{"compound": "Cu3 Ga1 Zr4", "space_group": "Pmm2", "method": "r2SCAN meta-GGA", "energy above the ground-state hull [meV/atom]": 55, "E_coh [eV atom⁻¹]": 4.92, "electronic density of states at the Fermi level N(EF) [per eV per atom]": 0.89, "Sommerfeld parameter γ from the bare DOS at EF [mJ/(mol K²)]": 16.80, "density [g/cm^3]": 7.25}
{"compound": "fergusonite dysprosium niobate (DyNbO4)", "method": "r2SCAN meta-GGA", "molar heat capacity at constant volume at 50 K [J/(mol K)]": 18.0, "molar heat capacity at constant volume at 100 K [J/(mol K)]": 48.6, "molar heat capacity at constant volume at 200 K [J/(mol K)]": 90.6, "molar heat capacity at constant volume at 298 K [J/(mol K)]": 113.4, "molar heat capacity at constant volume at 600 K [J/(mol K)]": 138.0, "molar heat capacity at constant volume at 1000 K [J/(mol K)]": 145.2}
{"compound": "Co4 Ni1 S8 V1", "space_group": "R3m", "method": "PBEsol+DMFT", "electronic specific-heat coefficient γ [mJ/(mol K²)]": 39.03}
{"compound": "Ag4Zn3Al", "space_group": "I4/mmm", "method": "r2SCAN meta-GGA", "energy above the ground-state hull [meV/atom]": 29, "E_coh [eV atom⁻¹]": 2.46, "electronic density of states at the Fermi level N(EF) [per eV per atom]": 0.23, "Sommerfeld parameter γ from the bare DOS at EF [mJ/(mol K²)]": 4.40, "density [g/cm^3]": 8.67}
{"compound": "Co8 Ru1", "space_group": "I4/mmm", "method": "PBEsol+DMFT", "electronic specific-heat coefficient γ [mJ/(mol K²)]": 95.94}
{"compound": "Ca1 Rh3 Si2", "space_group": "P6/mmm", "method": "PBEsol+DMFT", "electronic specific-heat coefficient γ [mJ/(mol K²)]": 5.526}
{"compound": "Ba3 O9 Pd2 Sc1", "space_group": "P-3m1", "method": "r2SCAN meta-GGA", "energy above the ground-state hull [meV/atom]": 59, "E_coh [eV atom⁻¹]": 5.03, "electronic density of states at the Fermi level N(EF) [per eV per atom]": 0.54, "Sommerfeld parameter γ from the bare DOS at EF [mJ/(mol K²)]": 19.2, "density [g/cm^3]": 6.73}
{"compound": "Al7 Zr1", "space_group": "Fm-3m", "method": "r2SCAN meta-GGA", "energy above the ground-state hull [meV/atom]": 88, "E_coh [eV atom⁻¹]": 4.03, "electronic density of states at the Fermi level N(EF) [per eV per atom]": 0.54, "Sommerfeld parameter γ from the bare DOS at EF [mJ/(mol K²)]": 10.24, "density [g/cm^3]": 3.46}